[r2SCAN and HSE06] K₂CuC₂O₆ in Fdd2: second-order elastic constant C44 = 9.7 GPa, second-order elastic constant C55 = 7.2 GPa, second-order elastic constant C66 = 27.8 GPa
[r²SCAN] Th₂SbON in I4̄m2: second-order elastic constant C11 = 220 GPa, second-order elastic constant C12 = 54.6 GPa, second-order elastic constant C13 = 59.6 GPa, second-order elastic constant C33 = 160 GPa, second-order elastic constant C44 = 26.9 GPa, second-order elastic constant C66 = 75.0 GPa
[r2SCAN+rVV10] BeCu₂GeTe₄ in I4̄: second-order elastic constant C16 = 0.1 GPa
[r²SCAN] MgVPd4 in P4/mmm: second-order elastic constant C11 = 245 GPa, second-order elastic constant C12 = 68.4 GPa, second-order elastic constant C13 = 127 GPa, second-order elastic constant C33 = 189 GPa, second-order elastic constant C44 = 82.7 GPa, second-order elastic constant C66 = 30.9 GPa
[r2SCAN+U] double perovskite TaCrCa₂O₆: second-order elastic constant C11 = 306 GPa, second-order elastic constant C12 = 141 GPa, second-order elastic constant C13 = 103 GPa, second-order elastic constant C22 = 318 GPa, second-order elastic constant C23 = 102 GPa, second-order elastic constant C33 = 351 GPa
[r2SCAN+rVV10] SnFr₆Cl₈ in R3̄: second-order elastic constant C15 = -0.6 GPa
[r2SCAN+rVV10] AgCuSe in Cm: second-order elastic constant C11 = 72.7 GPa, second-order elastic constant C12 = 38.9 GPa, second-order elastic constant C13 = 32.3 GPa, second-order elastic constant C22 = 120 GPa, second-order elastic constant C23 = 20.2 GPa, second-order elastic constant C33 = 48.1 GPa
[r²SCAN] Zn₂Mg₂Sc₃ in C2/m: second-order elastic constant C44 = 41.8 GPa, second-order elastic constant C55 = 30.4 GPa, second-order elastic constant C66 = 40.9 GPa, second-order elastic constant C15 = -19.4 GPa, second-order elastic constant C25 = 8.3 GPa, second-order elastic constant C35 = 8.5 GPa